{"compound": "Eu2As6O11", "space_group": "P1", "system": "151Eu Mössbauer spectrum", "method": "r2SCAN", "average Mössbauer isomer shift (IS) referenced to EuF3 [mm/s]": -13.3}